La2NiAlO6 (#14) by r²SCAN+U (remark: the magnetic order is undecided) => net moment 1.0 μB/formula unit
SrMo2O5 (#10) by r2SCAN => magnetic moment per formula unit 0.00 μB
SrCuMn2F8 (Cmmm) by PBEsol (remark: another spin order may be lower) => total spin moment per formula unit 9.0 μB
Y3TiPd4Sb4 (#215) by r2SCAN (remark: the magnetic order is undecided) => net moment 0.00 μB/formula unit
Li2Cu3H (#164) by optB86b-vdW => total spin moment per formula unit 0.00 μB
dicobalt trioxide (Co2O3) (#60) by r2SCAN => net moment 0.00 μB/formula unit
Mn2FePb (P4/mmm) by PBEsol (remark: doubtful; another spin order may be lower) => total magnetic moment 8.00 μB/formula unit
CaFeTaO5 (C2/c) by r²SCAN+U => total magnetic moment 0.00 μB/formula unit
LaPdCu (#187) by r2SCAN => total magnetic moment per formula unit 0.00 μB
In24Al8AsP31 (#160) by r²SCANh => magnetic moment 0.00 μB per formula unit
Cs6CdP2Te (#166) by PBE => net magnetic moment 0.00 μB/formula unit
BaCe3O4Cl4 (#99) by PBE => net magnetic moment 0.00 μB/formula unit
LiNbO3-type TiNiO3 by rSCAN (remark: not the ground state) => net magnetic moment 2.0 μB per formula unit
La2SiC (#63) by r2SCAN => magnetic moment 0.00 μB/formula unit
BaMo2O6 (#19) by r2SCAN => total spin moment 0.00 μB/formula unit
NaAg2MnF6 (P21/c) by r2SCAN (remark: another spin order may be lower) => net magnetic moment 4.0 μB per formula unit
Fe6SiB2 (#71) by r2SCAN => net moment per formula unit 13.57 μB
FeSeSN3Cl2 (#2) by TASK (remark: another spin order may be lower) => magnetic moment per formula unit 3.00 μB
Ni4Sn (#74) by r2SCAN => net magnetic moment 1.41 μB/formula unit
CaSc4Si3O13 (#173) by r2SCAN => total spin moment per formula unit 0.00 μB
LiScGe2O6 (#61) by r2SCAN => total magnetic moment per formula unit 0.00 μB
Cd2SnSiAs4 (#82) by r²SCAN+rVV10 => total magnetic moment 0.00 μB per formula unit
Zn2TeS (Cm) by r2SCAN => total magnetic moment 0.00 μB per formula unit
BePtSe3 (P63/mmc) by r²SCAN+rVV10 => total magnetic moment per formula unit 0.00 μB
Fe3Ni5 (P4/mmm) by optB88-vdW+SOC (remark: another spin order may be lower) => total spin moment per formula unit 10.6 μB
Rb2Li2PuO6 (#166) by r2SCAN => net magnetic moment 0.00 μB/formula unit
Zr4TaAl3 (#140) by r2SCAN => magnetic moment per formula unit 0.00 μB
FeTa2WO6F6 (R-3) by r²SCAN+U+rVV10 (remark: the magnetic order is undecided) => magnetic moment 4.0 μB/formula unit
Ti6ZnIn (#200) by r2SCAN => total spin moment 0.00 μB/formula unit
Mn2AlC2 (#65) by PBEsol => magnetic moment per formula unit 0.49 μB
Hg3ZnSe4 (#121) by r2SCAN => magnetic moment per formula unit 0.00 μB
Cs5Pb3F15 (#160) by r2SCAN => total magnetic moment 0.00 μB/formula unit